DFT results

Calculations on Pd₄Pt (I4/m) with r2SCAN yield an electrons per atom (filled shells, Pd 4d) of 9.2, a band centre from the Fermi level (filled shells, Pd 4d) of -2.68 eV, an electrons per atom (filled shells, Pt 5d) of 8.9 and a band centre from the Fermi level (filled shells, Pt 5d) of -3.04 eV.
Calculations on BaCeCl₅ (C2/c) with r²SCAN+U yield an electron mass (at 5° from c) of 44 m_e.
Calculations on Ta10CuPd (P-1) with PBEsol yield a calculated band gap of 0.00 eV.
With r²SCAN+U, we obtain for cubic K₂MnF₆ an electron density of states mass of 5.6 m_e, an effective density of conduction states at 300 K of 3.3e+20 per cm³, a distance to the next conduction band of its spin of 0.07 eV, a hole mass of 9.8 m_e, a hole density of states mass of 9.9 m_e and an effective density of valence states at 300 K of 7.8e+20 per cm³.